DFT results

Crystal & Symmetry & Theory & Remark & Result \\
\hline
Na2UF6 & P-3 & r2SCAN+U & the magnetic order is undecided & largest local moment 1.68 μ_B; magnetization 0.00 T; E(lowest non-FM order) − E(FM) 0.0 meV per magnetic atom \\
Y2ZnGa3 & Pmm2 & r2SCAN meta-GGA & - & reflectivity (450 nm) 47 %; reflectivity (550 nm) 44 %; reflectivity (633 nm) 46 %; reflectivity (650 nm) 48 % \\
K2Cd(CN)4 (potassium tetracyanocadmate) & Fd-3m & HSE06 hybrid DFT & - & elastic stiffness c33 21.4 GPa; elastic stiffness c44 3.2 GPa; elastic stiffness c66 3.2 GPa \\
Ga3Te2S2 & C2/m & r2SCAN+rVV10 & - & ΔHf -0.4 eV atom⁻¹ \\